Simulation summary

formula	space group	theory	remark	B/G ratio	P-wave velocity VP [km s⁻¹]	transverse sound velocity [km s⁻¹]	Debye velocity [km s⁻¹]	Debye temperature [K]	glass limit of κ_lat [W/(m·K)]
Sr2HfS4 (strontium hafnium sulfide)	Pbam, #55	r2SCAN+rVV10	-	1.83	4.74	2.67	2.97	304	0.66
intermetallic Nb6VW2	C2/m, #12	r²SCAN	metallic, and in good metals electrons carry most of the heat	5.24	4.85	1.89	2.15	249	0.73